Task: estimate the HSE12s result for Se substituting for Sc in thortveitite (Sc2Si2O7) in C2/m (1 in 8) (remark: doubtful).
Answer: calculated widest gap near the Fermi level 2.382 eV